Calculated properties

Q: What does r2SCAN+rVV10 give for Ra2Ca2Bi2O in P63/mmc?
A: The magnetic moment is 0.00 μB/atom.

Q: What does r2SCAN give for tetragonal Os2CaP2 in I4/mmm?
A: The magnetic moment is 0.00 μB/atom.

Task: estimate the rev-vdW-DF2 result for monoclinic Sn4Ti3Ge2F24 in C2.
Answer: magnetic moment 0.00 μB/atom

Task: estimate the PBE result for monoclinic NbFeCa2O6 in P2_1/c.
Answer: magnetic moment 0.00 μB/atom

Q: What does r2SCAN give for tetragonal PdLi3HF2 in P4mm?
A: The magnetic moment is 0.00 μB/atom.

Q: What does r2SCAN give for triclinic Ni2Ta5Ge3 in P1?
A: The magnetic moment is 0.00 μB/atom.

Q: What does r2SCAN give for orthorhombic BiO(HCO2) in Cmme?
A: The magnetic moment is 0.00 μB/atom.

Task: estimate the r2SCAN+rVV10 result for hexagonal AlCaGe in P-6m2.
Answer: magnetic moment 0.00 μB/atom

Task: estimate the r2SCAN+rVV10 result for K2ZnI4 in P21/m.
Answer: magnetic moment 0.00 μB/atom

Task: estimate the r2SCAN result for orthorhombic MnZn3S4 in Pmc2_1.
Answer: magnetic moment 0.00 μB/atom

Task: estimate the PBE result for rhombohedral Ti3B4N in R-3m.
Answer: magnetic moment 0.00 μB/atom

Q: What does r2SCAN+rVV10 give for rhombohedral Ti2AcKO6 in R3m?
A: The magnetic moment is 0.00 μB/atom.

Q: What does r2SCAN give for rhombohedral Pt4Ge3As2Se3 in R3?
A: The magnetic moment is 0.00 μB/atom.

Q: What does r2SCAN+rVV10 give for orthorhombic MnGd2C2Br in Amm2 (remark: the magnetic order is undecided)?
A: The magnetic moment is 0.00 μB/atom.

Task: estimate the r2SCAN result for monoclinic Cs2Ge2O5 in Cc.
Answer: magnetic moment 0.00 μB/atom

Q: What does rev-vdW-DF2 give for rhombohedral TaSCl in R3m?
A: The magnetic moment is 0.00 μB/atom.

Task: estimate the r2SCAN+U result for rhombohedral VCrAl2O6 in R3.
Answer: magnetic moment 0.50 μB/atom

Task: estimate the r2SCAN result for monoclinic OsLaBa2O6 in C2/m.
Answer: magnetic moment 0.00 μB/atom

Task: estimate the r2SCAN+U result for ZnCr2O7 in C2.
Answer: magnetic moment 0.00 μB/atom

Task: estimate the r2SCAN result for tetragonal Pd2YSi2 in I4/mmm.
Answer: magnetic moment 0.00 μB/atom

Task: estimate the r2SCAN result for hexagonal Au5Cu in P-62m.
Answer: magnetic moment 0.00 μB/atom

Task: estimate the vdW-DF2 result for triclinic H3P2OI3 in P1.
Answer: magnetic moment 0.00 μB/atom

Q: What does r2SCAN+U give for rhombohedral Mn6La2O9 in R-3?
A: The magnetic moment is 0.00 μB/atom.

Task: estimate the r2SCAN result for CuBeSi in F-43m.
Answer: magnetic moment 0.00 μB/atom

Q: What does r2SCAN+U give for Rb2MoF6 in I4/m (remark: the magnetic order is undecided)?
A: The magnetic moment is 0.22 μB/atom.

Q: What does r2SCAN give for cubic Mg2LiGe in Fm-3m?
A: The magnetic moment is 0.00 μB/atom.

Task: estimate the r2SCAN+rVV10 result for orthorhombic MgNb2O6 (magnesium niobate) in Pbcn.
Answer: magnetic moment 0.00 μB/atom

Task: estimate the r2SCAN result for CuPN2 in Pna21.
Answer: magnetic moment 0.00 μB/atom

Q: What does r2SCAN give for orthorhombic AlCuTi in Cmcm?
A: The magnetic moment is 0.43 μB/atom.

Task: estimate the r2SCAN+U+rVV10 result for Ni2CrCl6 in Pnnm.
Answer: magnetic moment 0.00 μB/atom

Q: What does PBEsol give for orthorhombic Tl4CO3Cl2 in Amm2?
A: The magnetic moment is 0.00 μB/atom.

Q: What does r2SCAN give for LiBiSb2 in P-3m1?
A: The magnetic moment is 0.00 μB/atom.